## rhombohedral Pt6Sr2SiAs (#166)
r2SCAN meta-GGA results
ε_2^inter(0.5 eV): 59
ε_2^inter(0.75 eV): 43
ε_2^inter(1 eV): 22
ε_2^inter(1.25 eV): 13
ε_2^inter(1.5 eV): 14
ε_2^inter(2 eV): 16

## orthorhombic Pd6SiBi2 (#71)
r2SCAN meta-GGA results
ε_2^inter(0.5 eV): 74
ε_2^inter(0.75 eV): 45
ε_2^inter(1 eV): 38
ε_2^inter(1.25 eV): 33
ε_2^inter(1.5 eV): 26
ε_2^inter(2 eV): 16